Computed values

Q: What does LAK give for BaS6Ta4 (P4/mmm) (remark: doubtful: it includes the strain energy of another functional's geometry)?
A: The enthalpy of formation is -1.17 eV/atom.

Task: estimate the r2SCAN+rVV10 result for PaPdRbS3 (Cmcm).
Answer: enthalpy of formation -1.58 eV/atom